HSE06 run on AlNi2 (#139) finished: volume of the unit cell = 67.59 Å³, number of atoms in the cell = 6
rigid-ion Morse (force field) run on scheelite-type zirconium orthogermanate finished: unit cell volume = 252.8 Å³, number of formula units Z = 4, volume per atom = 10.54 Å³
r2SCAN run on HfZnN2 (#166) finished: unit cell volume (hexagonal axes, 12 atoms) = 164.6 Å³, volume per atom = 13.72 Å³
r2SCAN run on CaBaLi2H6 (#123) finished: unit cell volume (10 atoms) = 111.1 Å³